MgPbSe2 (P-3m1) | DFT-HSE06 | unit-cell volume 99.89 Å³ | number of formula units Z 1
CdIn2SiAs4 (I-42m) | HSE06+D3 | unit-cell volume (Z = 2) 401.8 Å³ | volume per atom 25.11 Å³